DFT results

formula & symmetry & functional & result \\
\hline
orthorhombic Na2HgBi & Cmcm & PBEsol & conventional cell volume (Z = 4) 446.4 Å³ \\
orthorhombic BaNpO3 & Pnma & PBE & unit cell volume 340.6 Å³; number of formula units Z 4 \\
Al5As4Sb & R3m & r²SCAN+D3(BJ) & volume of the conventional unit cell (hexagonal axes) 713.8 Å³; number of formula units Z 3 \\
cubic MgZn3O4 & P-43m & PET-OMat-S (machine-learned potential) & unit-cell volume (8 atoms) 98.79 Å³ \\
Cd3ZnSe4 & R3m & r²SCAN & unit cell volume (hexagonal axes) 654.5 Å³; number of atoms in the cell 24 \\
CsAcPtO3 & C2/m & r²SCAN & unit cell volume (Z = 4) 458.2 Å³ \\
monoclinic Cs5KAsI3 & C2/m & r²SCAN & unit cell volume (Z = 4) 2105 Å³ \\
trigonal InGaPAs & P3m1 & LDA & conventional cell volume 94.84 Å³; number of atoms in the cell 4 \\
In7Ga8Al16WO48 & C2 & r²SCAN & unit cell volume 1850 Å³; number of atoms in the cell 160 \\
tetragonal CsFeO2 & P4_12_12 & PBE+U & unit-cell volume 309.3 Å³; number of formula units Z 4; volume per atom 19.33 Å³ \\
tetragonal Si5C & I-4m2 & SevenNet-0 (machine-learned potential) & unit cell volume 193.8 Å³; number of formula units Z 2 \\
monoclinic NbPt2S4Se2 & C2/m & r²SCAN+D3(BJ) & unit-cell volume (18 atoms) 365.6 Å³; volume per atom 20.31 Å³ \\